DFT results

When ordered ZnSn0.5Ge0.5N2 (I-4) is calculated with r2SCAN + spin-orbit coupling (remark: The undoped crystal's own electrons and holes change the coefficient by 10 μV/K or more up to 10¹⁸ per cm³ at 900 K, and the second set's often at heavier doping and lower temperature too. Those values hang on the gap, and on giving electrons and holes the same relaxation time. r2SCAN usually makes a gap too narrow. HSE06 gives these bands a gap of 2.03 eV), the undoped electrical conductivity over relaxation time at 900 K is 0.0090 ×10¹⁸ per Ω m s. When NbP2 (niobium diphosphide) (C2/m) is calculated with r2SCAN + spin-orbit coupling (remark: The undoped crystal's own electrons and holes change the coefficient by 10 μV/K or more up to 10²⁰ per cm³ at 300 K, up to 10²¹ at 600 K and up to 10²¹ at 900 K, and the second set's often at heavier doping and lower temperature too. Those values, of which some even have their sign reversed, hang on the overlap, and on giving electrons and holes the same relaxation time. r2SCAN can close a real gap. HSE06 gives these bands no gap), the undoped electrical conductivity over relaxation time at 300 K is 21 ×10¹⁸ per Ω m s, the undoped electrical conductivity over relaxation time at 600 K is 26 ×10¹⁸ per Ω m s and the undoped electrical conductivity over relaxation time at 900 K is 33 ×10¹⁸ per Ω m s. When β-BaZn2P2 is calculated with r2SCAN + spin-orbit coupling (remark: The undoped crystal's own electrons and holes change the coefficient by 10 μV/K or more up to 10¹⁸ per cm³ at 300 K, up to 10¹⁹ at 600 K and up to 10²⁰ at 900 K, and the second set's often at heavier doping and lower temperature too. Those values, of which some even have their sign reversed, hang on the gap, and on giving electrons and holes the same relaxation time. r2SCAN usually makes a gap too narrow. HSE06 gives these bands a gap of 0.53 eV), the σaa/τ at zero doping and T = 300 K is 0.091 ×10¹⁸ per Ω m s, the σaa/τ at zero doping and T = 600 K is 0.92 ×10¹⁸ per Ω m s, the σaa/τ at zero doping and T = 900 K is 2.8 ×10¹⁸ per Ω m s, the intrinsic σ/τ along c at 300 K is 0.090 ×10¹⁸ per Ω m s, the intrinsic σ/τ along c at 600 K is 0.72 ×10¹⁸ per Ω m s and the intrinsic σ/τ along c at 900 K is 1.7 ×10¹⁸ per Ω m s. When Ba3Co(CN)3 (P63/m) is calculated with r2SCAN + spin-orbit coupling (remark: The undoped crystal's own electrons and holes change the coefficient by 10 μV/K or more up to 10¹⁸ per cm³ at 600 K and up to 10¹⁹ at 900 K, and the second set's often at heavier doping and lower temperature too. Those values hang on the gap, and on giving electrons and holes the same relaxation time. r2SCAN usually makes a gap too narrow. HSE06 gives these bands a gap of 1.18 eV), the σaa/τ at zero doping and T = 600 K is 0.0037 ×10¹⁸ per Ω m s, the σaa/τ at zero doping and T = 900 K is 0.069 ×10¹⁸ per Ω m s, the intrinsic σ/τ along c at 600 K is 0.0059 ×10¹⁸ per Ω m s and the intrinsic σ/τ along c at 900 K is 0.13 ×10¹⁸ per Ω m s.